First-principles data

RbCeTa2O7 (space group P4/mmm); hybrid DFT (HSE06); calculated minimum direct band gap 2.81 eV
C13H17NO3 (space group P-1); r2SCAN+rVV10; energy above the hull (EAH) 108 meV per atom; cohesive energy of the solid 4.80 eV/atom; mass per unit volume 1.37 g/cm3
Tl2TeI8 (space group C2/m); r2SCAN+rVV10; Vzz at the Tl nucleus -16.6 ×10²¹ V/m²; η of the EFG at Tl 0.16; Vzz at the Te nucleus 1.15 ×10²¹ V/m²; η of the EFG at Te 0.42
skutterudite IrSb3; DFT (r2SCAN); CBM shift per unit temperature at 300 K excluding lattice expansion -0.08 meV/K; CBM ZPR (fixed lattice) -11 meV; conduction band edge shift at 300 K (fixed lattice) -28 meV
Ba2PrRuO6 (space group P4/mmm), +4.5% uniaxial strain along [100]; DFT-PBEsol (remark: doubtful: the run may have ended in a false, metastable or unconverged electronic or spin state); cell parameter along the c axis 4.146 angstrom; mass per unit volume 6.913 g/cm3; average nearest-neighbor distance ⟨dNN⟩ 2.201 angstrom; shortest Ru nearest-neighbour distance 2.007 angstrom; distance from Ru to its farthest first-shell neighbor 2.073 angstrom; avg. transverse strain εT -1.542 %
BaAg2GeSeS3 (space group P1); r2SCAN+rVV10 and r2SCAN; highest electromechanical coupling k² in the thickness-shear mode 1.2 %; thin-film piezo coefficient e31f (max.) 0.26 C/m2; highest figure of merit for piezoelectric energy harvesting 0.53 GPa
Sc4C2PS (space group P-6m2); DFT (r2SCAN); unscreened Drude plasma energy 3.54 eV; lowest unscreened intraband plasma energy over electric-field directions 0.31 eV; lowest volume plasmon energy Ep 19.16 eV; interband transition threshold 0.32 eV; fraction of incident sunlight absorbed by an opaque specimen 58 %; T_lum (film thickness 10 nm) 36 %
SrSiO3 (space group Pm-3m), hole carriers; HSE06 with spin–orbit coupling; absolute Seebeck coefficient S(T = 600 K) at doping level N = 1e+18 cm⁻³ 778 μV K⁻¹; absolute Seebeck coefficient S(T = 600 K) at doping level N = 1e+19 cm⁻³ 580 μV K⁻¹; absolute Seebeck coefficient S(T = 600 K) at doping level N = 1e+20 cm⁻³ 382 μV K⁻¹; absolute Seebeck coefficient S(T = 600 K) at doping level N = 1e+21 cm⁻³ 194 μV K⁻¹
YSi on ZnSe(001); r2SCAN with HSE06 band edges (remark: this method failed a lab check: a barrier's change between two contacts on one III–V crystal; this method failed a lab check: a barrier's change between two nitrides or other such compounds on Si or Ge); n-type Schottky barrier height 0.80 eV; p-type Schottky barrier height 1.49 eV
IrInSb (space group F-43m); DFT (r2SCAN); real part of the dielectric function at 633 nm -1.4; imaginary relative permittivity (2nk) at 633 nm 13
Te2Se (space group R3m), at 1 gigapascals; M06-SX; calculated bandgap energy 0.9 eV
Y2AgAuO4 (space group P-6m2); hybrid DFT (HSE06); ion-clamped dielectric constant 4.47; real part of the refractive index 2.11; linear birefringence 0.085; below-bandgap Fresnel reflectance 0.128; clamped-ion polarisability 16.9 Å³ per formula unit
FeMoAl (space group P-3m1); LAK (remark: not the ground state; doubtful: it includes the strain energy of another functional's geometry); E_form 0.0 eV/atom
BaTl2 (space group P63/mmc); HSE06 with spin–orbit coupling; thermopower S (undoped, a direction, 300 K) 2 μV K⁻¹; thermopower S (undoped, a direction, 600 K) -13 μV K⁻¹; thermopower S (undoped, a direction, 900 K) -24 μV K⁻¹; c-axis Seebeck coefficient αc (undoped, T = 600 K) -77 μV K⁻¹; c-axis Seebeck coefficient αc (undoped, T = 900 K) -73 μV K⁻¹
Sb substituting for Si at the TiSi(001)/Si(111) interface, 1.95×10¹⁴ cm⁻²; hybrid DFT (HSE06) (remark: the Fermi level reaches a band edge; an idealized interface; the same calculation in r2SCAN failed its lab check); n-SBH shift relative to the undoped interface -0.32 eV
ordered Hf0.25Zr0.75Se1.5Te0.5 (space group P3m1); rVV10; elastic stiffness c33 43.79 GPa; elastic stiffness c44 11.32 GPa; Poisson's ratio (Voigt–Reuss–Hill average) 0.242